DFT results

We ran PET-OMAD-S (machine-learned potential) on Zr3Ga (space group Pm-3n, No. 223) and found that its unit cell volume (Z = 2) is 160.2 Å³ and its volume per atom is 20.03 Å³.

We ran HSE on SrReF6 (space group Fm-3m, No. 225) and found that its volume of the conventional unit cell is 666.2 Å³ and its number of formula units Z is 4.